DFT results

r²SCAN gives a random alloy of Sc<sub>x</sub>Zr<sub>1−x</sub>Si (x = 0.733) (Cmcm) an energy of formation of -0.89 eV/atom.
r²SCAN predicts that TiWNi2Si2 (P21/m) has an energy of formation of -0.62 eV/atom.
r²SCAN predicts that InAl<sub>2</sub>NAsP (Pm) (1/1 superlattice) has an energy of formation of -0.53 eV/atom.
r²SCAN gives CaCuAs (I41md) an energy of formation of -0.88 eV/atom.
optB86b-vdW predicts that SbF3 (Ama2) has an energy of formation of -2.40 eV/atom. As measured, it has a formation enthalpy of -915.5 kJ/mol, or -2.372 eV/atom (orthorhombic, 298 K).
r²SCAN predicts that Y<sub>5</sub>PtGa<sub>2</sub> intermetallic (I4/mcm) has an energy of formation of -0.72 eV/atom.
GGA-PBEsol predicts that TiTa2Si2 (P4/mbm) has an energy of formation of -0.74 eV/atom.
r²SCAN gives K<sub>2</sub>NaAg<sub>3</sub>(CN)<sub>6</sub> (P-31m) an energy of formation of -0.04 eV/atom.
r²SCAN predicts that ordered Ba<sub>0.25</sub>Sr<sub>0.75</sub>F<sub>2</sub> (Pm-3m) has an energy of formation of -4.21 eV/atom.
HSE predicts that Ge<sub>2</sub>SiO<sub>6</sub> (C2) has an energy of formation of -2.09 eV/atom.
r²SCAN gives rubidium gold oxide (Rb<sub>7</sub>Au<sub>3</sub>O<sub>2</sub>) (I4/mmm) an energy of formation of -0.68 eV/atom.
r²SCAN+rVV10 gives SrMgAsI (R-3m) an energy of formation of -1.43 eV/atom.
r²SCAN predicts that B2 PdZn has an energy of formation of -0.58 eV/atom.
r²SCAN predicts that SnSi<sub>2</sub>Ge<sub>2</sub>C (Pm) (1/1 superlattice) has an energy of formation of 0.35 eV/atom.
DFT-LDA gives NaICl<sub>2</sub> (P6<sub>3</sub>/mmc) (remark: doubtful: it includes the strain energy of another functional's geometry) an energy of formation of -1.19 eV/atom.
r²SCAN+rVV10 gives BiGa2O5 (Pnma) an energy of formation of -1.71 eV/atom.
GGA-PBEsol predicts that calcium iron nitride (Ca<sub>2</sub>Fe<sub>2</sub>N<sub>3</sub>) (C2/m) has an energy of formation of -0.69 eV/atom.
r²SCAN+rVV10 gives C16H17CuNO4S (P-1) an energy of formation of -0.24 eV/atom.
PET-OMAD-S (machine-learned potential) gives thallium lead selenide (Tl<sub>2</sub>PbSe<sub>3</sub>) (C2/m) an energy of formation of -0.34 eV/atom.
SG4 gives InGa5Al4P6Sb4 (Cm) an energy of formation of -0.17 eV/atom.
optB88-vdW predicts that ordered W<sub>2.5</sub>Mo<sub>0.5</sub>Al (P-4m2) has an energy of formation of -0.09 eV/atom.
BLYP gives RuIr<sub>2</sub>NiAl<sub>4</sub> intermetallic (P4mm) (remark: doubtful: it includes the strain energy of another functional's geometry) an energy of formation of -0.82 eV/atom.
r²SCAN+rVV10 predicts that PtH<sub>2</sub>Cl<sub>6</sub> (C2/c) has an energy of formation of -0.62 eV/atom.
BEEF-vdW predicts that BaAu2SiS3Se (C2) (C2 order with 40% unlike pairs) (remark: doubtful: it includes the strain energy of another functional's geometry) has an energy of formation of -0.89 eV/atom.